Computed values

PBEsol gives Co6Ag (C2/m) (on the lattice of Co6Cu) a net magnetic moment μ of 1.36 μB per atom.
r2SCAN+rVV10 gives ordered In₀.₅Ga₀.₅Bi (I-42d) a net magnetic moment μ of 0.00 μB per atom.